Computed values

Task: estimate the r²SCAN result for RbNa2NbO4 (I-42m).
Answer: cell volume 268.0 Å³ and number of atoms in the cell 16